First-principles data

SnGeO (C2/m) | r2SCAN+rVV10 | cell volume V 2948 Å³ | number of formula units Z 52 | volume per atom 18.90 Å³
lanthanum niobate (I4_1/amd) | DFT (r2SCAN) | unit cell volume (24 atoms) 396.0 Å³
VPt2SSe5 (P3m1) | rVV10 | volume of the unit cell (Z = 1) 191.5 Å³ | volume per atom 21.28 Å³
In5NAs2Sb2 (R3m) | MS1 | cell volume (hexagonal axes, 30 atoms) 852.6 Å³
VRh8 (I4/mmm) | DFT (r2SCAN) | unit cell volume (Z = 2) 245.0 Å³ | volume per atom 13.61 Å³
rock-salt PbTe (Fm-3m) | DFT-PBE | conventional cell volume (Z = 4) 283.2 Å³
FeCoSn2 (P6/mmm) | DFT-PBE | cell volume V (12 atoms) 212.0 Å³
La4RhSn2 (P2_1/m) | DFT (r2SCAN) | volume of the conventional unit cell 451.9 Å³ | number of atoms in the cell 14
rhombohedral bismuth triselenide | r2SCAN+rVV10 | unit cell volume (hexagonal axes, 15 atoms) 436.4 Å³ | volume per atom 29.09 Å³
YCo3B2 (P6/mmm) | MACE-MPA-0 (machine-learned potential) | unit cell volume (6 atoms) 65.03 Å³
aluminum diboride (P6/mmm) | hybrid DFT (HSE06) | unit cell volume (Z = 1) 25.33 Å³ | volume per atom 8.443 Å³
CsHgInI6 (P312) | DFT (LDA) | unit cell volume (Z = 1) 410.6 Å³